| Formula | Symmetry | Method | DMC correction to E_coh [eV atom⁻¹] |
|---|---|---|---|
| Sr2Ca2Sb2O | I4/mmm | diffusion Monte Carlo on cohesion (with LDA's fixed nodes, against r2SCAN) | -0.15 |